Simulation summary

C18H10Cl2O2S2 [P-1] / r2SCAN+D3(BJ) / unit cell volume 373.2 Å³ / number of formula units Z 1 / volume per atom 10.98 Å³
ordered TiSi0.5Ge1.5 [C2] / DFT-PBE / cell volume V (12 atoms) 187.8 Å³
AcCuTl [P-6m2] / DFT-PBE / conventional cell volume (Z = 1) 83.16 Å³ / volume per atom 27.72 Å³
Zr2TiPd2Si3 [Cmc21] / DFT-r2SCAN / cell volume (32 atoms) 519.5 Å³ / volume per atom 16.23 Å³
ordered Cd0.4Hg0.6Te [Imm2] / Stillinger-Weber (force field) / cell volume 676.2 Å³ / number of atoms in the cell 20 / volume per atom 33.81 Å³
AgCuO2 [P21/c] / DFT-r2SCAN / volume of the conventional unit cell 92.57 Å³ / number of formula units Z 2
Ge2Te5 [C2/m] / DFT-PBEsol / volume of the conventional unit cell (14 atoms) 415.1 Å³
ScLuO3 [P3m1] / MACE-MPA-0 (machine-learned potential) / cell volume (Z = 1) 59.98 Å³
K3NaPt2O6 [C2/m] / DFT-r2SCAN / conventional cell volume 316.1 Å³ / number of formula units Z 2
CdFeO3 [Pnma] / DFT-r2SCAN / unit cell volume 208.8 Å³ / number of formula units Z 4
CaZnPt2F12 [P-1] / PET-MAD-S 1.6 (machine-learned potential) / conventional cell volume (Z = 1) 212.4 Å³
RbSn2F5 [I4/mmm] / r2SCAN+rVV10 / unit cell volume (Z = 2) 273.0 Å³
Cr2Ti7O17 [P-1] / r2SCAN+U / cell volume 539.2 Å³ / number of formula units Z 2 / volume per atom 10.37 Å³
WSnS4 [Cm] / vdW-DF-cx / cell volume V (12 atoms) 245.1 Å³
GaAl2Sb2As [Imm2] / PW91 / unit cell volume (Z = 2) 334.8 Å³
AlSiP [Cm] / PET-OMAD-S (machine-learned potential) / unit cell volume (Z = 4) 244.9 Å³
AlWO4 [C2/m] / DFT-r2SCAN / unit cell volume (24 atoms) 237.6 Å³
Y2WMoGe2C [Cm] / DFT-PBEsol / unit cell volume 247.5 Å³ / number of atoms in the cell 14
Ni3HgO4 [Pm-3n] / PET-OMat-S (machine-learned potential) / volume of the conventional unit cell (Z = 2) 181.3 Å³
C14 NbMn2 / DFT-r2SCAN / unit cell volume 176.2 Å³ / number of formula units Z 4
Cs3OI [Pm-3m] / DFT-PBEsol / cell volume (Z = 1) 196.0 Å³
YMg2Pt3 [P4/mmm] / DFT-r2SCAN / unit-cell volume 105.4 Å³ / number of formula units Z 1 / volume per atom 17.56 Å³
Be2ZnCdSe4 [Pc] / HSEsol / unit cell volume 327.1 Å³ / number of formula units Z 2
In6AlAs5Sb2 [Cm] / PET-OMat-S (machine-learned potential) / unit cell volume (28 atoms) 854.0 Å³
RhTaMoO7 [P21] / r2SCAN+rVV10 / unit-cell volume 225.4 Å³ / number of atoms in the cell 20 / volume per atom 11.27 Å³
C14H14N4Se6 [P-1] / r2SCAN+D3(BJ) / unit cell volume (Z = 1) 423.3 Å³
V2Ti3Hf2N7 [R3m] / DFT-r2SCAN / unit cell volume (hexagonal axes) 413.8 Å³ / number of formula units Z 3 / volume per atom 9.853 Å³
CaPd6B3 [P-6m2] / DFT-r2SCAN / unit cell volume (10 atoms) 154.5 Å³
Hf3VPd12 [P4/mmm] / DFT-r2SCAN / unit cell volume (16 atoms) 248.3 Å³
RhSbSe [Pca21] / DFT-r2SCAN / unit cell volume 241.2 Å³ / number of atoms in the cell 12 / volume per atom 20.10 Å³
Ga3Bi2 [R-3c] / r2SCAN+rVV10 / volume of the unit cell (hexagonal axes) 793.8 Å³ / number of atoms in the cell 30 / volume per atom 26.46 Å³
Cd4MnTeSe4 [I-4] / r2SCAN+rVV10 / unit cell volume (Z = 2) 575.2 Å³